Ni2Pd3Au [P4/mmm] by r2SCAN meta-GGA => states at the Fermi level per eV per atom of its element (Ni 3d) 1.60, states at the Fermi level per eV per atom of its element (Pd 4d) 0.63, states at the Fermi level per eV per atom of its element (Au 5d) 0.16
Ga$_{4}$Nb$_{3}$Zr$_{2}$ [P2$_{1}$/c] by r2SCAN meta-GGA => states at the Fermi level per eV per atom of its element (Zr 4d) 0.77, states at the Fermi level per eV per atom of its element (Nb 4d) 0.87, states at the Fermi level per eV per atom of its element (Ga 4s) 0.010, states at the Fermi level per eV per atom of its element (Ga 4p) 0.13
Cr$_{2}$PaSe$_{6}$Tl$_{3}$ [C2/m] by r2SCAN+rVV10 => states at the Fermi level per eV per atom of its element (Tl 6s) 0.026, states at the Fermi level per eV per atom of its element (Tl 6p) 0.26, states at the Fermi level per eV per atom of its element (Cr 3d) 0.86, states at the Fermi level per eV per atom of its element (Pa 6d) 0.11, states at the Fermi level per eV per atom of its element (Pa 5f) 1.87, states at the Fermi level per eV per atom of its element (Se 4p) 0.15
Hf$_{4}$IrRu$_{3}$ [I4/mmm] by r2SCAN meta-GGA => states at the Fermi level per eV per atom of its element (Hf 5d) 0.31, states at the Fermi level per eV per atom of its element (Ru 4d) 0.44, states at the Fermi level per eV per atom of its element (Ir 5d) 0.48